Computed values

Formula & Space group & Case & Functional & Result \\
\hline
CdCN2(11-20)/BaAgSb(0001) stack & - & - & r²SCAN+rVV10 with HSE06 band edges & barrier height for holes going from CdCN2 to BaAgSb -1.87 eV; barrier height for electrons going from BaAgSb to CdCN2 1.37 eV \\
tetragonal Fe1 Ga1 Pt2 & I4/mmm & +2% uniaxial deformation along [001] & LDA & calculated band gap 0.0 eV \\
CaNiSi & P21/c & - & r²SCAN & elastic modulus c11 107 GPa; elastic modulus c12 19.6 GPa; elastic modulus c13 39.6 GPa; elastic modulus c22 89.9 GPa; elastic modulus c23 58.7 GPa; elastic modulus c33 120 GPa \\
rhombohedral Ag1 Cl12 Cs4 Sb2 & R-3m & - & r²SCAN+rVV10 & net magnetic moment μ 0.0 μ_B/atom \\
tetragonal Ca1 Cu2 La2 Sb4 Zn1 & I-42d & - & r²SCAN & G-modulus 43 GPa; modulus of elasticity 105 GPa \\
monoclinic As1 Ga1 Ni2 & P21/c & - & r²SCAN & Bader volume averaged over Ni sites 11.9 Å³; Bader volume averaged over Ga sites 13.6 Å³; Bader volume averaged over As sites 16.1 Å³ \\
trigonal Bi1 Si1 Te3 & P-31m & neutral vacant silicon site (VSi), Si-rich & r²SCAN+rVV10 & energy of formation with atoms fixed at their unrelaxed positions 3.41 eV; change in net magnetic moment 0.0 μ_B \\
trigonal Co2 Pd1 Te6 & P-31m & - & r²SCAN+rVV10 & net magnetic moment μ 0.0 μ_B/atom \\